1. O₉Se₄Zn₂ (No. 5): an optimally tuned hybrid with spin-orbit coupling calculated band gap 3.53 eV